Simulation summary

crystal & symmetry & case & method & remark & average volume per atom [Å3/atom] \\
\hline
orthorhombic CsHO & Cmc2$_{1}$ & - & r2SCAN+D3(BJ)+SOC & - & 18.1 \\
hexagonal AgPdGa & P-6m2 & - & PET-OMat-S (machine-learned potential) & - & 16.4 \\
LiPtSn & F-43m & - & r2SCAN & - & 19.5 \\
orthorhombic Na$_{2}$CaPbF$_{8}$ & Pmmm & - & r2SCAN & - & 13.1 \\
orthorhombic Zr$_{4}$SnC$_{2}$Sb & Amm2 & - & r2SCAN & - & 18.1 \\
GaCl2Br & C2/m & - & LDA & - & 27.7 \\
tetragonal InAl$_{4}$PSb$_{4}$ & I-4 & at p = 1.5 GPa & HSE06 & - & 27.5 \\
Cs2(SH)I & P21/m & - & r2SCAN+rVV10 & - & 34.2 \\
Na4Y3MoO8 & R-3m & - & r2SCAN+U & - & 13.2 \\
AgAlBe$_2$Te$_4$ & I-4 & - & r2SCAN+rVV10 & - & 26.0 \\
Sc2Mn3Fe & Cmcm & - & r2SCAN & - & 16.0 \\
tetragonal MnPd$_{7}$Bi$_{2}$As$_{2}$ & I4/mmm & - & r2SCAN & - & 19.5 \\
tetragonal HgAl$_{2}$Po$_{4}$ & I-4 & under biaxial strain of +2% in the (001) plane & GAM & - & 40.5 \\
Au5Al2Sn2 & P-1 & - & r2SCAN & - & 21.0 \\
monoclinic B$_{2}$SeS & Cm & - & HSE06 & - & 18.0 \\
Pd2S3 & Pmmn & - & r2SCAN+rVV10 & - & 21.2 \\
tetragonal CoNi$_{2}$Pt & I4/mmm & - & r2SCAN & - & 11.9 \\
rhombohedral Mg$_{2}$Ni$_{3}$Ge$_{2}$ & R3m & - & r2SCAN & - & 13.9 \\
trigonal AgZnInF$_{6}$ & P-31c & - & r2SCAN & - & 14.6 \\
monoclinic Cs$_{2}$K$_{4}$Pd$_{3}$C$_{6}$ & C2/m & - & r2SCAN & - & 25.7 \\
monoclinic Fe$_{6}$BP & C2 & - & r2SCAN & - & 10.7 \\
tetragonal TaTi$_{2}$Mo$_{3}$ & I4/mmm & - & r2SCAN & - & 16.0 \\
Bi3SbTe2 & P3m1 & - & r2SCAN+rVV10 & - & 34.2 \\
tetragonal FeRu$_{2}$Rh & I-4m2 & - & PBEsol & not the ground state & 12.8 \\